Calculated properties

AlPS4 [P-42c], electrons by r²SCAN+SOC => highest power factor over relaxation time (300 K) 4.7 ×10¹⁰ W/(m K² s), highest power factor over relaxation time (600 K) 11 ×10¹⁰ W/(m K² s), highest power factor over relaxation time (900 K) 15 ×10¹⁰ W/(m K² s)
tetragonal BeCu₂SiTe₄ [I-42m, tetragonal], p-type carriers by r²SCAN+SOC (remark: The undoped crystal's own electrons and holes change the coefficient by 10 μV/K or more up to 10¹⁸ per cm³ at 300 K, up to 10¹⁹ at 600 K and up to 10²⁰ at 900 K, and the second set's often at heavier doping and lower temperature too. Those values, of which some even have their sign reversed, hang on the gap, and on giving electrons and holes the same relaxation time. r2SCAN usually makes a gap too narrow. HSE06 gives these bands a gap of 0.64 eV) => highest power factor over relaxation time (with a coefficient of at least 100 microvolt per K, 300 K) 4.7 ×10¹⁰ W/(m K² s), highest power factor over relaxation time (with a coefficient of at least 100 microvolt per K, 600 K) 19 ×10¹⁰ W/(m K² s)
Zn2Si2SbAs3 [C2], holes by r²SCAN+SOC (remark: The undoped crystal's own electrons and holes change the coefficient by 10 μV/K or more up to 10¹⁸ per cm³ at 900 K, and the second set's often at heavier doping and lower temperature too. Those values hang on the gap, and on giving electrons and holes the same relaxation time. r2SCAN usually makes a gap too narrow. HSE06 gives these bands a gap of 1.29 eV) => highest power factor over relaxation time (300 K) 8.0 ×10¹⁰ W/(m K² s), highest power factor over relaxation time (600 K) 31 ×10¹⁰ W/(m K² s), highest power factor over relaxation time (900 K) 60 ×10¹⁰ W/(m K² s)
monoclinic Sn₃TeSeS [P2₁/m, monoclinic], electrons as charge carriers by r²SCAN+SOC (remark: The undoped crystal's own electrons and holes change the coefficient by 10 μV/K or more up to 10¹⁸ per cm³ at 600 K and up to 10¹⁹ at 900 K, and the second set's often at heavier doping and lower temperature too. Those values hang on the gap, and on giving electrons and holes the same relaxation time. r2SCAN usually makes a gap too narrow. HSE06 gives these bands a gap of 0.54 eV) => highest power factor over relaxation time (300 K) 4.4 ×10¹⁰ W/(m K² s), highest power factor over relaxation time (600 K) 15 ×10¹⁰ W/(m K² s), highest power factor over relaxation time (900 K) 29 ×10¹⁰ W/(m K² s)
BaGe2S5 [Fd-3m], holes by r²SCAN+SOC => highest power factor over relaxation time (300 K) 15 ×10¹⁰ W/(m K² s), highest power factor over relaxation time (600 K) 27 ×10¹⁰ W/(m K² s), highest power factor over relaxation time (900 K) 34 ×10¹⁰ W/(m K² s)
monoclinic SnHf₃O₈ [P2, monoclinic], p-type carriers by r²SCAN+SOC => highest power factor over relaxation time (300 K) 17 ×10¹⁰ W/(m K² s), highest power factor over relaxation time (600 K) 29 ×10¹⁰ W/(m K² s), highest power factor over relaxation time (900 K) 33 ×10¹⁰ W/(m K² s)
monoclinic TaCuSrS₄ [P2₁/m, monoclinic], electrons as charge carriers by r²SCAN+SOC => highest power factor over relaxation time (300 K) 15 ×10¹⁰ W/(m K² s), highest power factor over relaxation time (600 K) 19 ×10¹⁰ W/(m K² s), highest power factor over relaxation time (900 K) 19 ×10¹⁰ W/(m K² s)
orthorhombic AlYSr₂S₅ [Cmc2₁, orthorhombic], electrons as charge carriers by HSE06+SOC => highest power factor over relaxation time (300 K) 3.8 ×10¹⁰ W/(m K² s), highest power factor over relaxation time (600 K) 11 ×10¹⁰ W/(m K² s), highest power factor over relaxation time (900 K) 18 ×10¹⁰ W/(m K² s)
tetragonal Hg₂GeSe₄ [I-4, tetragonal], p-type carriers by r²SCAN+SOC (remark: The undoped crystal's own electrons and holes change the coefficient by 10 μV/K or more up to 10¹⁹ per cm³ at 900 K, and the second set's often at heavier doping and lower temperature too. Those values hang on the gap, and on giving electrons and holes the same relaxation time. r2SCAN usually makes a gap too narrow. HSE06 gives these bands a gap of 1.14 eV) => highest power factor over relaxation time (300 K) 11 ×10¹⁰ W/(m K² s), highest power factor over relaxation time (600 K) 35 ×10¹⁰ W/(m K² s), highest power factor over relaxation time (900 K) 58 ×10¹⁰ W/(m K² s)
Mg2B24C [P-4n2], holes by r²SCAN+SOC => highest power factor over relaxation time (300 K) 21 ×10¹⁰ W/(m K² s), highest power factor over relaxation time (600 K) 44 ×10¹⁰ W/(m K² s), highest power factor over relaxation time (900 K) 63 ×10¹⁰ W/(m K² s)
tetragonal AgYTe₂ [P-42₁m, tetragonal], electrons as charge carriers by r²SCAN+SOC (remark: The undoped crystal's own electrons and holes change the coefficient by 10 μV/K or more up to 10¹⁸ per cm³ at 900 K, and the second set's often at heavier doping and lower temperature too. Those values hang on the gap, and on giving electrons and holes the same relaxation time. r2SCAN usually makes a gap too narrow. HSE06 gives these bands a gap of 1.38 eV) => highest power factor over relaxation time (with a coefficient of at least 100 microvolt per K, 300 K) 9.0 ×10¹⁰ W/(m K² s)
DyPt3B [P4mm], holes by HSE06 => highest power factor over relaxation time (300 K) 0.32 ×10¹⁰ W/(m K² s), highest power factor over relaxation time (600 K) 0.86 ×10¹⁰ W/(m K² s), highest power factor over relaxation time (900 K) 1.7 ×10¹⁰ W/(m K² s)
cubic Lu₂CaO₄ [Fd-3m, cubic], electrons as charge carriers by HSE06+SOC => highest power factor over relaxation time (with a coefficient of at least 100 microvolt per K, 900 K) 13 ×10¹⁰ W/(m K² s)
alpha-Bi, p-type carriers by HSE06+SOC => highest power factor over relaxation time (300 K) 53 ×10¹⁰ W/(m K² s), highest power factor over relaxation time (600 K) 140 ×10¹⁰ W/(m K² s), highest power factor over relaxation time (900 K) 210 ×10¹⁰ W/(m K² s)
zinc-blende AlP [F-43m, cubic], electrons as charge carriers by r²SCAN+SOC => highest power factor over relaxation time (with a coefficient of at least 100 microvolt per K, 900 K) 44 ×10¹⁰ W/(m K² s)
monoclinic In₂Se₃ [Cc, monoclinic], p-type carriers by HSE06+SOC => highest power factor over relaxation time (300 K) 6.1 ×10¹⁰ W/(m K² s), highest power factor over relaxation time (600 K) 17 ×10¹⁰ W/(m K² s), highest power factor over relaxation time (900 K) 26 ×10¹⁰ W/(m K² s)